ordered CaIn0.75Ga0.25 (P4/mmm) was studied in r2SCAN meta-GGA, where its energy above hull (E_hull) equals 23 meV per atom, its E_coh per atom equals 2.85 eV/atom, its DOS at EF equals 0.41 per eV per atom, its unrenormalised electronic heat capacity coefficient equals 1.94 mJ/(mol K²) and its mass per unit volume equals 4.37 g/cm^3.